Computed values

Calculations on Al₅Zn₂ (C2/c, No. 15) with r²SCAN yield a mean Bader charge (Zn) of -0.53 e and a mean Bader charge (Al) of 0.21 e.

With r²SCAN, we obtain for TaW8Mo3 (C2/m) a mean Bader charge (Ta) of 0.74 e, a mean Bader charge (W) of -0.14 e and a mean Bader charge (Mo) of 0.14 e.